First-principles data

| crystal | space group | system | functional | remark | result |
|---|---|---|---|---|---|
| CsHO | Cmc21, No. 36 | biaxially strained by -1.5% in the (001) plane | MACE-MPA-0 (machine-learned potential) | - | lowest ω_opt(Γ) (< 0 if imaginary) 49.77 cm⁻¹ |
| TiTaW4 | Cmmm, No. 65 | (100) surface, 6.7 Å thick film | hybrid DFT (HSE06) | - | density of states N(E) averaged over approximately EF ± 0.2 eV 0.883 states/eV per atom |
| FeNi3Pd4 | C2/m, No. 12 | - | r2SCAN with spin–orbit coupling | - | total spin magnetisation (μ₀M_spin) 0.80 T |
| Ag2Au3In2 | C2/m, No. 12 | - | DFT (r2SCAN) | - | cell volume per atom 19.5 Å³/atom |
| HfTaN | P4/nmm, No. 129 | - | r2SCAN, from the optical spectrum | - | Drude plasma frequency 5.12 eV |
| Bi2Se2ICl | P3m1, No. 156 | - | r2SCAN+rVV10 shifted to the HSE06 gap | - | calculated offset of the absorption onset above the band gap 0.18 eV; photon energy at which the direct absorption coefficient reaches 10 μm⁻¹ 2.57 eV; α_direct at λ = 589 nm 1.6 per μm; theoretical maximum power conversion efficiency of a 0.5 μm thick solar cell from direct absorption 22.2 % |
| Ba2Te3 | P-1 | electrons | HSE06 with spin–orbit coupling | - | Seebeck coefficient at 900 K and a carrier concentration of 1e+18 cm⁻³ -646 uV/K; Seebeck coefficient at 900 K and a carrier concentration of 1e+19 cm⁻³ -449 uV/K; Seebeck coefficient at 900 K and a carrier concentration of 1e+20 cm⁻³ -256 uV/K; Seebeck coefficient at 900 K and a carrier concentration of 1e+21 cm⁻³ -96 uV/K |
| Sr2FeZrO6 | Fm-3m, No. 225 | - | r2SCAN+U | - | interband part of Im ε(ω) at a photon energy of 0.5 eV 18; interband part of Im ε(ω) at a photon energy of 0.75 eV 9.7; interband part of Im ε(ω) at a photon energy of 1 eV 0.54; interband part of Im ε(ω) at a photon energy of 1.25 eV 0.15; interband part of Im ε(ω) at a photon energy of 1.5 eV 0.60; interband part of Im ε(ω) at a photon energy of 2 eV 1.2 |
| Rb2CrAs2 | Ibam, No. 72 | - | r2SCAN+rVV10 | - | partial DOS of Cr 3d states at EF per eV and Cr atom 0.95; partial DOS of As 4s states at EF per eV and As atom 0.006; partial DOS of As 4p states at EF per eV and As atom 1.10 |
| La14MgIn | P4/mmm | - | DFT (r2SCAN) | - | net magnetic moment μ 0.00 Bohr magnetons per atom |
| α-quartz silicon(IV) oxide | - | C_Si–Hf_Si center | hybrid DFT (HSE06) | C_Si–Hf_Si can rearrange into a lower defect; shallow levels aren't counted | highest thermodynamically stable charge state 1 e |
| ScTi2N3 | Immm, No. 71 | - | r2SCAN with the coupling to phonons | - | Sommerfeld coefficient γ (r2SCAN, SOC-corrected where applicable) 7.40 mJ/(mol K²) |
| Rb2SnCl6 | Fm-3m | - | r2SCAN with spin–orbit coupling | - | spin-orbit split-off energy 0.069 eV; spin splitting ΔEVB 0.00 meV; spin-splitting parameter α of the valence band 0.00 eV Å; conduction-band spin splitting Δc 0.00 meV; spin-splitting coefficient αCB 0.00 eV Å |
| Cr4V2O9 | P-3c1, No. 165 | - | r2SCAN+U | - | me* 9.70 mₑ |
| CsPdCl3 | Ibam | - | r2SCAN+rVV10 | - | Pugh's ratio B/G 2.45; longitudinal wave velocity 2.62 km/s; vt 1.35 km/s; mean sound speed 1.51 km/s; TD 145 K; minimum lattice thermal conductivity 0.31 W/m-K |
| KSb2 | C2/m | at 300 K | r2SCAN+rVV10 | - | ω at 50% κph accumulation 33 cm⁻¹; ω at 90% κph accumulation 89 cm⁻¹ |
| rubidium diuranate (Rb2U2O7) | P21/c, No. 14 | - | r2SCAN with spin–orbit coupling | - | undoped Seebeck coefficient α at 900 K (scattering rate ∝ DOS) -370 uV/K |
| RhCu4Al5 | P4/m, No. 83 | (101) surface, 10.9 Å thick film | DFT (PBEsol) | - | density of states N(E) averaged over approximately EF ± 0.2 eV 0.319 states/eV per atom |
| SnTeSe4 | C2/m, No. 12 | hole-type charge carriers | HSE06 with spin–orbit coupling | - | Seebeck coefficient at 600 K and a carrier concentration of 1e+18 cm⁻³ 296 uV/K; Seebeck coefficient at 600 K and a carrier concentration of 1e+19 cm⁻³ 407 uV/K; Seebeck coefficient at 600 K and a carrier concentration of 1e+20 cm⁻³ 231 uV/K; Seebeck coefficient at 600 K and a carrier concentration of 1e+21 cm⁻³ 89 uV/K |
| diamond cubic Si | Fd-3m | Al on Si's site next to S on Si's site | hybrid DFT (HSE06) | - | pairing energy (energy released on pairing) for Fermi level at the valence band maximum 1.62 eV; pairing energy (energy released on pairing) for Fermi level in the middle of the gap 1.58 eV; pairing energy (energy released on pairing) for Fermi level at the conduction band minimum 1.01 eV; pairing energy (energy released on pairing) for neutral pair from neutral constituents 2.15 eV |
| Ba7In2Se6F8 | C2/m | - | DFT (r2SCAN) | - | ε∞ 4.37; ionic dielectric constant 9.71; refractive index 2.09; birefringence 0.128; reflectance in the transparent region below the gap 0.125; electronic dipole polarizability 70.5 Å³ per formula unit |
| SrCa8Rh2 | C2/m, No. 12 | - | DFT (r2SCAN) | - | CIELAB lightness L* 78; a* value 1; CIELAB b* 4; chroma in the CIE L*a*b* colour space 4 |
| Na2BeSiO4 | P21/c | N on O's site, site 4e at 0.44 0.17 0.93 | r2SCAN with HSE06 band edges | further charges may be stable | acceptor ionization energy (0/-1) 3.10 eV; E_CBM - E(0/-1) 3.42 eV |
| a-Al0.59Hf0.41O1.117N0.392 | - | - | r2SCAN+rVV10 | a learned potential made the glass | volumetric mass density 6.407 g/cc; Young's modulus 168.633 GPa; cation coordination number (mean) 5.087; average bond length 1.974 Å; formation energy per atom (E_form) -2.881 eV/atom |
| ScSiTe3 | P-31m, No. 162 | point defect N_Te | r2SCAN+rVV10 with HSE06 band edges | - | acceptor ionization energy (0/-1) 0.05 eV; E_CBM - E(0/-1) 1.19 eV |
| CaMg4Zn2 | Cmmm, No. 65 | - | DFT (r2SCAN) | - | cell volume per atom 22.4 Å³/atom |
| film of barium fluoride (111) on PdP2O6(210) | - | - | r2SCAN+rVV10 with HSE06 band edges | - | valence band offset Ev(BaF2) − Ev(PdP2O6) -1.90 eV; conduction band offset Ec(BaF2) − Ec(PdP2O6) 2.99 eV |
| Mn2HfAl | Fm-3m | - | DFT (r2SCAN) | - | heat of formation -0.20 eV/atom |
| Sr6Bi2Al12O27 | R3, No. 146 | - | DFT (r2SCAN) | - | mean Bader charge on strontium atoms 1.66 e; mean Bader charge on bismuth atoms 1.84 e; mean Bader charge on aluminum atoms 2.56 e; mean Bader charge on oxygen atoms -1.64 e |
| AgInGeTe4 | I-4, No. 82 | point defect V_Ag, at the chemical potential limit most favorable to the defect | r2SCAN+rVV10 with HSE06 band edges | - | charge-state 0 formation energy (EF at the VB maximum) 1.00 eV; charge-state -1 formation energy (EF at the VB maximum) 1.03 eV |
| La3YbO4Se3 | Amm2, No. 38 | - | DFT (r2SCAN) | - | hole effective mass along [100] 0.54 mₑ; hole effective mass along [010] 1.8 mₑ; mh* along c 16 mₑ |
| AgNbTeO6 | P-31c | holes | HSE06 with spin–orbit coupling | - | Seebeck coefficient at 600 K and a carrier concentration of 1e+18 cm⁻³ 762 uV/K; Seebeck coefficient at 600 K and a carrier concentration of 1e+19 cm⁻³ 564 uV/K; Seebeck coefficient at 600 K and a carrier concentration of 1e+20 cm⁻³ 367 uV/K; Seebeck coefficient at 600 K and a carrier concentration of 1e+21 cm⁻³ 179 uV/K |